{"formula": "monoclinic Al2GaAg3", "sg": "No. 11", "xc": "DFT-r2SCAN", "mean atoms-in-molecules (AIM) charge on Ag [e]": -0.50, "mean atoms-in-molecules (AIM) charge on Ga [e]": -0.04, "mean atoms-in-molecules (AIM) charge on Al [e]": 0.77}
{"formula": "orthorhombic CdCeRbSe3", "sg": "No. 63", "xc": "r2SCAN+rVV10", "mean atoms-in-molecules (AIM) charge on Rb [e]": 0.82, "mean atoms-in-molecules (AIM) charge on Ce [e]": 1.80, "mean atoms-in-molecules (AIM) charge on Cd [e]": 0.64, "mean atoms-in-molecules (AIM) charge on Se [e]": -1.09}
{"formula": "hexagonal In3Ta3O12B2", "sg": "No. 189", "xc": "DFT-r2SCAN", "mean atoms-in-molecules (AIM) charge on In [e]": 0.88, "mean atoms-in-molecules (AIM) charge on Ta [e]": 3.08, "mean atoms-in-molecules (AIM) charge on B [e]": 2.42, "mean atoms-in-molecules (AIM) charge on O [e]": -1.39}
{"formula": "cubic PuNaCl6", "sg": "No. 225", "xc": "r2SCAN+U", "mean atoms-in-molecules (AIM) charge on Na [e]": 0.90, "mean atoms-in-molecules (AIM) charge on Pu [e]": 2.33, "mean atoms-in-molecules (AIM) charge on Cl [e]": -0.54}
{"formula": "ThPt3Si", "sg": "I4mm", "xc": "DFT-r2SCAN", "mean atoms-in-molecules (AIM) charge on Th [e]": 2.06, "mean atoms-in-molecules (AIM) charge on Pt [e]": -1.17, "mean atoms-in-molecules (AIM) charge on Si [e]": 1.46}
{"formula": "rhombohedral dysprosium oxyfluoride", "xc": "DFT-r2SCAN", "mean atoms-in-molecules (AIM) charge on Dy [e]": 2.25, "mean atoms-in-molecules (AIM) charge on O [e]": -1.41, "mean atoms-in-molecules (AIM) charge on F [e]": -0.84}
{"formula": "tetragonal FeMnLaGe2", "sg": "No. 119", "xc": "DFT-r2SCAN", "mean atoms-in-molecules (AIM) charge on La [e]": 1.48, "mean atoms-in-molecules (AIM) charge on Mn [e]": 0.45, "mean atoms-in-molecules (AIM) charge on Fe [e]": 0.13, "mean atoms-in-molecules (AIM) charge on Ge [e]": -1.03}
{"formula": "monoclinic CaRbSbS4", "sg": "No. 11", "xc": "r2SCAN+rVV10", "mean atoms-in-molecules (AIM) charge on Rb [e]": 0.85, "mean atoms-in-molecules (AIM) charge on Ca [e]": 1.56, "mean atoms-in-molecules (AIM) charge on Sb [e]": 1.64, "mean atoms-in-molecules (AIM) charge on S [e]": -1.01}
{"formula": "monoclinic ruthenium diselenide (RuSe2)", "sg": "No. 12", "xc": "r2SCAN+rVV10", "mean atoms-in-molecules (AIM) charge on Ru [e]": 0.47, "mean atoms-in-molecules (AIM) charge on Se [e]": -0.23}
{"formula": "CsN3S2O4", "sg": "P21/c", "xc": "DFT-r2SCAN", "mean atoms-in-molecules (AIM) charge on Cs [e]": 0.93, "mean atoms-in-molecules (AIM) charge on N [e]": -0.16, "mean atoms-in-molecules (AIM) charge on S [e]": 2.40, "mean atoms-in-molecules (AIM) charge on O [e]": -1.32}
{"formula": "monoclinic Ru2Pu2CP2", "sg": "No. 12", "xc": "DFT-r2SCAN", "mean atoms-in-molecules (AIM) charge on Pu [e]": 1.44, "mean atoms-in-molecules (AIM) charge on Ru [e]": -0.05, "mean atoms-in-molecules (AIM) charge on C [e]": -1.13, "mean atoms-in-molecules (AIM) charge on P [e]": -0.82}
{"formula": "orthorhombic Eu2CeSi4", "sg": "No. 71", "xc": "DFT-r2SCAN", "mean atoms-in-molecules (AIM) charge on Ce [e]": 1.37, "mean atoms-in-molecules (AIM) charge on Eu [e]": 1.13, "mean atoms-in-molecules (AIM) charge on Si [e]": -0.91}
{"formula": "tetragonal KRb2AsO4", "sg": "No. 121", "xc": "DFT-r2SCAN", "mean atoms-in-molecules (AIM) charge on Rb [e]": 0.86, "mean atoms-in-molecules (AIM) charge on K [e]": 0.87, "mean atoms-in-molecules (AIM) charge on As [e]": 2.74, "mean atoms-in-molecules (AIM) charge on O [e]": -1.33}
{"formula": "triclinic C16H36Cu2F12N6O4P2", "sg": "No. 2", "xc": "r2SCAN+rVV10", "mean atoms-in-molecules (AIM) charge on N [e]": -1.09, "mean atoms-in-molecules (AIM) charge on H [e]": 0.11, "mean atoms-in-molecules (AIM) charge on Cu [e]": 1.09, "mean atoms-in-molecules (AIM) charge on C [e]": 0.45, "mean atoms-in-molecules (AIM) charge on P [e]": 4.00, "mean atoms-in-molecules (AIM) charge on O [e]": -1.26}
{"formula": "SrMg3Ni", "sg": "Pm-3m", "xc": "DFT-r2SCAN", "mean atoms-in-molecules (AIM) charge on Sr [e]": 1.21, "mean atoms-in-molecules (AIM) charge on Mg [e]": 1.10, "mean atoms-in-molecules (AIM) charge on Ni [e]": -4.53}
{"formula": "ZnInAlTe2Se2", "sg": "P1", "xc": "r2SCAN+rVV10", "mean atoms-in-molecules (AIM) charge on Zn [e]": 0.70, "mean atoms-in-molecules (AIM) charge on In [e]": 0.97, "mean atoms-in-molecules (AIM) charge on Al [e]": 2.11, "mean atoms-in-molecules (AIM) charge on Te [e]": -0.83, "mean atoms-in-molecules (AIM) charge on Se [e]": -1.06}
{"formula": "tetragonal Cu2K3Br2Cl5", "sg": "No. 139", "xc": "r2SCAN+U+rVV10", "mean atoms-in-molecules (AIM) charge on K [e]": 0.87, "mean atoms-in-molecules (AIM) charge on Cu [e]": 0.92, "mean atoms-in-molecules (AIM) charge on Br [e]": -0.64, "mean atoms-in-molecules (AIM) charge on Cl [e]": -0.63}
{"formula": "triclinic PbBi6O20P4", "sg": "No. 2", "xc": "DFT-r2SCAN", "mean atoms-in-molecules (AIM) charge on Pb [e]": 1.52, "mean atoms-in-molecules (AIM) charge on Bi [e]": 2.06, "mean atoms-in-molecules (AIM) charge on P [e]": 3.86, "mean atoms-in-molecules (AIM) charge on O [e]": -1.47}
{"formula": "tetragonal NiScBN", "sg": "No. 129", "xc": "DFT-r2SCAN", "mean atoms-in-molecules (AIM) charge on Sc [e]": 1.83, "mean atoms-in-molecules (AIM) charge on Ni [e]": -0.20, "mean atoms-in-molecules (AIM) charge on B [e]": 0.48, "mean atoms-in-molecules (AIM) charge on N [e]": -2.11}
{"formula": "monoclinic AlScY2O6", "sg": "No. 14", "xc": "DFT-r2SCAN", "mean atoms-in-molecules (AIM) charge on Y [e]": 2.23, "mean atoms-in-molecules (AIM) charge on Sc [e]": 2.05, "mean atoms-in-molecules (AIM) charge on Al [e]": 2.59, "mean atoms-in-molecules (AIM) charge on O [e]": -1.52}
{"formula": "LaBeTiN3", "sg": "P21/m", "xc": "DFT-r2SCAN", "mean atoms-in-molecules (AIM) charge on La [e]": 1.89, "mean atoms-in-molecules (AIM) charge on Be [e]": 1.70, "mean atoms-in-molecules (AIM) charge on Ti [e]": 2.07, "mean atoms-in-molecules (AIM) charge on N [e]": -1.89}
{"formula": "tetragonal TiFeSr3O7", "sg": "No. 107", "xc": "r2SCAN+U", "mean atoms-in-molecules (AIM) charge on Sr [e]": 1.61, "mean atoms-in-molecules (AIM) charge on Fe [e]": 1.95, "mean atoms-in-molecules (AIM) charge on Ti [e]": 2.36, "mean atoms-in-molecules (AIM) charge on O [e]": -1.31}
{"formula": "orthorhombic Ag3LiO2", "sg": "No. 72", "xc": "DFT-r2SCAN", "mean atoms-in-molecules (AIM) charge on Li [e]": 0.90, "mean atoms-in-molecules (AIM) charge on Ag [e]": 0.45, "mean atoms-in-molecules (AIM) charge on O [e]": -1.13}
{"formula": "TiNb2Pt", "sg": "P42/mmc", "xc": "DFT-r2SCAN", "mean atoms-in-molecules (AIM) charge on Ti [e]": 1.07, "mean atoms-in-molecules (AIM) charge on Nb [e]": 0.63, "mean atoms-in-molecules (AIM) charge on Pt [e]": -2.33}